First-principles data

Rh6ScZr5 (Cmmm) by r2SCAN → unit cell volume 420.0 Å³, number of formula units Z 2
Ga2AlIn2Sb5 (R3m) by r2SCAN → unit cell volume (hexagonal axes, 30 atoms) 944.3 Å³
antifluorite GeMg2 (Fm-3m) by r2SCAN → unit cell volume 258.1 Å³, number of formula units Z 4
C2MoN3Nb4 (P-6m2) by PBEsol → unit cell volume (10 atoms) 106.6 Å³, volume per atom 10.66 Å³